DFT results

linear response in r²SCAN gives HfZr₅N₄ in C2/m, no. 12 a total EPC strength of 0.60.